crystal; functional; interfacial energy σ [J/m²]
V₃Si–Si(001) interface; r²SCAN; 1.24